Computed values

formula	symmetry	system	theory	remark	result
trigonal V6Pb2O	P-3m1	-	PBEsol+DMFT	-	electronic heat capacity coefficient γ 17.964 mJ/(mol K²)
La6SbSe5	C2/m	-	r2SCAN+rVV10	-	energy above hull 6 meV/atom; cohesive energy 5.62 eV/atom; states at Fermi level 0.52 per eV per atom; unenhanced Sommerfeld coefficient 14.9 mJ/(mol K²); density 6.40 g/cm³; formation energy with spin-orbit coupling -2.146 eV/atom
L12-ordered CoPt3	-	uniaxial strain ∥ [001]: -1%	PBEsol+DMFT	-	electronic heat capacity coefficient γ 75.76 mJ/(mol K²)
rhombohedral RhF3	R-3c	-	PET-OMAD-S (machine-learned potential)	-	mean linear thermal expansion coefficient at 300 K 13.66 10⁻⁶/K; mean Grüneisen parameter at 300 K 0.880; heat capacity at constant pressure at 300 K 80.56 J/(mol K); entropy at 298.15 K 82.04 J/(mol K)
tetragonal ScIr2SiB	I4mm	-	r2SCAN	-	energy above hull 34 meV/atom; cohesive energy 6.75 eV/atom; states at Fermi level 0.26 per eV per atom; unenhanced Sommerfeld coefficient 3.00 mJ/(mol K²); density 11.28 g/cm³; formation energy with spin-orbit coupling -0.911 eV/atom
trigonal Co2Si3	P-3m1	-	r2SCAN	-	energy above hull 60 meV/atom; cohesive energy 5.06 eV/atom; states at Fermi level 0.32 per eV per atom; unenhanced Sommerfeld coefficient 3.75 mJ/(mol K²); density 5.81 g/cm³
Y8C3Se3S	R-3m	-	r2SCAN	-	energy above hull 10 meV/atom; cohesive energy 5.86 eV/atom; states at Fermi level 0.32 per eV per atom; unenhanced Sommerfeld coefficient 11.4 mJ/(mol K²); density 5.25 g/cm³
tetragonal Ti6CoCu	I4/mmm	-	r2SCAN	-	energy above hull 53 meV/atom; cohesive energy 4.68 eV/atom; states at Fermi level 0.75 per eV per atom; unenhanced Sommerfeld coefficient 14.16 mJ/(mol K²); density 5.50 g/cm³
Hf5Zr5Sb6	Amm2	-	r2SCAN	-	energy above hull 49 meV/atom; cohesive energy 5.36 eV/atom; states at Fermi level 0.70 per eV per atom; unenhanced Sommerfeld coefficient 26.6 mJ/(mol K²); density 9.75 g/cm³; formation energy with spin-orbit coupling -0.645 eV/atom
orthorhombic Mg3Zr2In3	Pmmm	-	r2SCAN	-	energy above hull 9 meV/atom; cohesive energy 3.29 eV/atom; states at Fermi level 0.37 per eV per atom; unenhanced Sommerfeld coefficient 6.88 mJ/(mol K²); density 5.82 g/cm³
hexagonal Sc4GaN2S	P-6m2	-	r2SCAN	-	energy above hull 79 meV/atom; cohesive energy 5.66 eV/atom; states at Fermi level 0.40 per eV per atom; unenhanced Sommerfeld coefficient 7.44 mJ/(mol K²); density 4.26 g/cm³
a-Bi14Ta4.2Te16.8O65	-	-	r2SCAN+rVV10	a learned potential made the glass	vibrational entropy at 300 K 3.13 k_B per atom; zero-point energy 57.9 meV/atom
NiSn with Co substituted for 3 of the 10 Ni atoms and Pb for 5 of the 10 Sn atoms	-	-	r2SCAN	it fails the test of stability	volume change on forming from the elements -9.96 %; heat of formation 0.000208 eV/atom; energy above competing phases 0.16 eV/atom
rhombohedral AgZnF3	R-3	-	r2SCAN	-	vibrational entropy (50 K) 23.0 J/(mol K); vibrational entropy (100 K) 57.5 J/(mol K); vibrational entropy (200 K) 116.5 J/(mol K); vibrational entropy (298 K) 159.0 J/(mol K); vibrational entropy (600 K) 241.0 J/(mol K); vibrational entropy (1000 K) 304.0 J/(mol K)
PdPtAgBi	F-43m	-	r2SCAN	-	energy above hull 86 meV/atom; cohesive energy 3.84 eV/atom; states at Fermi level 0.43 per eV per atom; unenhanced Sommerfeld coefficient 4.08 mJ/(mol K²); density 14.01 g/cm³; formation energy with spin-orbit coupling -0.021 eV/atom
cubic TiPdCuAl	F-43m	-	r2SCAN	-	energy above hull 0.0 meV/atom; cohesive energy 4.64 eV/atom; states at Fermi level 0.45 per eV per atom; unenhanced Sommerfeld coefficient 4.28 mJ/(mol K²); density 7.14 g/cm³